DFT results

compound	space group	case	theory	remark	result
fresnoite-type Na₂VO(P₂O₇)	-	-	r2SCAN+U	-	quadrupole coupling size (V) 11.6 MHz; highest NQR line (V) 2.48 MHz; field gradient Vzz (P) 5.94 ×10²¹ V/m²; field gradient's asymmetry (P) 0.62
Au7Zn	Fm-3m	-	DFT-PBEsol	-	resistivity at 300 K 7 μΩ cm
BaLaCuSe3	Cmcm	-	HSE06 with spin–orbit coupling	-	undoped conductivity over relaxation time (a, 900 K) 6.9e-05 ×10¹⁸ per Ω m s; undoped conductivity over relaxation time (b, 900 K) 4e-05 ×10¹⁸ per Ω m s; undoped conductivity over relaxation time (c, 900 K) 3.3e-05 ×10¹⁸ per Ω m s
CuC₂NH₂Br(11-1) surface	P-1, No. 2	Cu-terminated, with NH beneath	r2SCAN+rVV10	-	surface energy 0.2 J/m²
Y₆InTe₅	C2/m, No. 12	-	r2SCAN+rVV10	-	states at Fermi level with spin-orbit coupling 0.42 per eV per atom
Cu3MnV4O14	P1	-	r2SCAN+U	-	elastic constant (C45) -10.3 GPa; elastic constant (C46) 2.1 GPa; elastic constant (C56) 2.9 GPa
MgZnF₄	Cmmm, No. 65	temperature: 300, mass of: Zn, mass: 24.3	Boltzmann equation in r2SCAN, with Zn's mass set to 24.3	-	mean lattice thermal conductivity at 300 K by the Boltzmann equation in r2SCAN, with one element's mass changed 14.25 W/(m K); lattice thermal conductivity in its best direction at 300 K by the Boltzmann equation in r2SCAN, with one element's mass changed 18.96 W/(m K); lattice thermal conductivity in its worst direction at 300 K by the Boltzmann equation in r2SCAN, with one element's mass changed 11.63 W/(m K); ratio of the best direction's lattice thermal conductivity to the worst's at 300 K by the Boltzmann equation in r2SCAN, with one element's mass changed 1.63; mean lattice thermal conductivity with one isotope of each element at 300 K by the Boltzmann equation in r2SCAN, with one element's mass changed 14.37 W/(m K); mean width of the phonons, as a share of their frequency, at 300 K by the Boltzmann equation in r2SCAN, with one element's mass changed 1.90 %
Ti₆In₂N	P-3m1, No. 164	under 3 GPa pressure	DFT-r2SCAN	-	change in volume -2.238 %
MnFeGa2	Fm-3m	on the lattice of MnFeAl2	PET-OMat-S (machine-learned potential)	-	lowest optical phonon at the zone centre (negative if imaginary) 183.1 cm⁻¹
WNiP	P-62m, No. 189	-3.6% [0001] uniaxial strain	DFT-PBEsol	-	density of states within about 0.2 eV of the Fermi level 0.682 states/eV per atom; energy relative to the unstrained cell 9.903 meV/atom; uniaxial stress, positive in tension -6.331 GPa
RbCoBr₄	I4₁/amd, No. 141	-	r2SCAN+U+rVV10	-	energy above hull 164 meV/atom; density 3.36 g/cm³
Cr₄GeTe₈	F-43m, No. 216	at 600 kelvin	r2SCAN+rVV10	-	frequency below which heat is carried (50%) 31 cm-1; frequency below which heat is carried (90%) 65 cm-1
NiGeTeO6	P-31c	-	r2SCAN+U	-	mean spins with what they induce (Ni) 2 μB
CaRh4Ge6	I-42m	-	DFT-r2SCAN	-	mean interband ε2 from 800 to 2500 nm 16
TaWMo₂	Fm-3m, No. 225	-	DFT-r2SCAN	-	energy of formation -0.1 eV per atom
RaSn₃Br₈	R-3m, No. 166	-	r2SCAN+rVV10	-	distance to the next valence band 0.09 eV
Ca₃Ag₃Mg₄F₁₇	Pmc2₁, No. 26	-	r2SCAN+rVV10	-	bulk modulus 72 GPa
CaMgAu₅	I-4m2, No. 119	-	DFT-r2SCAN	-	resistivity at 300 K 17 μΩ cm
YBiO₃	C2/c, No. 15	-	r2SCAN with spin–orbit coupling	-	valence spin splitting 0.00 meV; valence spin splitting coefficient α 0.00 eV Å; conduction spin splitting 0.00 meV; conduction spin splitting coefficient α 0.00 eV Å
TiMoTaC₃	P3m1, No. 156	-2% [0001] uniaxial strain	DFT-PBEsol	-	density of states within about 0.2 eV of the Fermi level 0.391 states/eV per atom; energy relative to the unstrained cell 5.654 meV/atom; uniaxial stress, positive in tension -8.654 GPa
CaMg₃₀FeO₃₂	P4/mmm, No. 123	-	r2SCAN+U	the magnetic order is undecided	net moment 0.1 μB per atom
Cs3Sb2Br9	P-3m1	-	optB86b-vdW	-	energy of formation -1.2 eV per atom
4H-SiC	-	B–Be defect pair (B_{C}–Be_{Si})	DFT-HSE06	B_C–Be_Si(+2) can rearrange into a lower defect; B_C–Be_Si(+2) has rearranged away from the named sites; B_C–Be_Si can rearrange into a lower defect	binding energy (positive if they attract) (B_C(+1) + Be_Si(0) + h⁺ → B_C–Be_Si(+2)) 3.08 eV
Co2NiGaN	P4/mmm	-	DFT-r2SCAN	-	net moment 0.4 μB per atom